{"compound": "Y8ZnAs3Te4", "space_group": "R-3m, No. 166", "method": "r2SCAN+rVV10", "PDOS(EF) of yttrium 4d orbitals per eV per atom of Y": 0.35, "PDOS(EF) of zinc 3d orbitals per eV per atom of Zn": 0.005, "PDOS(EF) of arsenic 4s orbitals per eV per atom of As": 0.002, "PDOS(EF) of arsenic 4p orbitals per eV per atom of As": 0.037, "PDOS(EF) of tellurium 5s orbitals per eV per atom of Te": 0.002, "PDOS(EF) of tellurium 5p orbitals per eV per atom of Te": 0.052}
{"compound": "ThGeO4", "space_group": "I41/amd", "system": "at 300 K", "method": "r²SCAN", "phonon frequency at which cumulative κ_lat reaches 50% of the total [cm-1]": 58, "phonon frequency at which cumulative κ_lat reaches 90% of the total [cm-1]": 156}
{"compound": "PbZn3Se4", "space_group": "P-43m", "system": "on the lattice of PbZn3S4", "method": "GGA-PBEsol", "frequency of the lowest Γ-point optical mode (negative values denote imaginary frequencies) [cm-1]": -29.93}
{"compound": "CoAu3(NH3)6(CN)6·2H2O", "space_group": "P-1", "method": "r2SCAN+rVV10", "electric field gradient (EFG) Vzz at cobalt nuclei [×10²¹ V/m²]": 0.87, "quadrupole asymmetry parameter for cobalt": 0.68, "magnitude of the Co quadrupole coupling constant [MHz]": 8.85, "highest ν_NQR(Co) [MHz]": 1.80, "electric field gradient (EFG) Vzz at oxygen nuclei [×10²¹ V/m²]": -14.0, "quadrupole asymmetry parameter for oxygen": 0.84}
{"compound": "TiV5Cr2", "space_group": "I4/mmm, No. 139", "method": "HSE06", "calculated electronic band gap [eV]": 0.00}
{"compound": "MgZn5Te6", "space_group": "P-31m", "method": "OFR2", "formation energy [eV atom⁻¹]": -0.29}
{"compound": "Na4Ge2Te5", "space_group": "P-1", "method": "HSE06", "calculated minimum direct band gap [eV]": 1.81, "calculated fundamental gap including spin–orbit effects [eV]": 1.71}
{"compound": "W3BC", "space_group": "Cmcm, No. 63", "method": "r²SCAN", "unscreened intraband plasma energy [eV]": 4.98, "minimum principal-axis bare plasma energy ħω_p,min [eV]": 4.14, "−Re(ε)/Im(ε) at a wavelength of 633 nm": 0.07, "solar absorptivity of the opaque material [%]": 37, "T_vis of a 10 nm film [%]": 18, "hyperbolic window width [eV]": 0.00}
{"compound": "TaRu2Pt", "space_group": "P4/mmm, No. 123", "system": "99Ru Mössbauer effect", "method": "r²SCAN", "Ru isomer shift relative to Ru metal [mm/s]": -0.11, "Ru quadrupole interaction eQV_zz [mm/s]": -0.06, "electric field gradient (EFG) Vzz at ruthenium nuclei [×10²¹ V/m²]": -0.80, "quadrupole asymmetry parameter for ruthenium": 0.90}
{"compound": "TiTaMn", "space_group": "I4mm, No. 107", "method": "PET-OMat-S (machine-learned potential)", "C44 [GPa]": 56.71, "Hill-averaged Poisson ratio": 0.325, "longitudinal acoustic velocity (polycrystalline average) [km/s]": 5.098, "transverse acoustic velocity vT in polycrystalline form [km/s]": 2.595, "elastic Debye temperature θD [K]": 350.7}
{"compound": "RbCeSe4", "space_group": "P4/nbm, No. 125", "method": "r2SCAN+rVV10", "me* [m_0]": 0.98}
{"compound": "ZB GaAs", "system": "pair made of a missing gallium atom and a sulfur dopant on an arsenic site", "method": "HSE06", "remark": "v_Ga can rearrange into a lower defect", "pair binding energy (EF at the VBM, energy cost of separating the pair) [eV]": 0.73, "pair binding energy (EF at midgap, energy cost of separating the pair) [eV]": 1.40, "pair binding energy (EF at the CBM, energy cost of separating the pair) [eV]": 1.42, "pair binding energy (neutral defects, energy cost of separating the pair) [eV]": 2.07}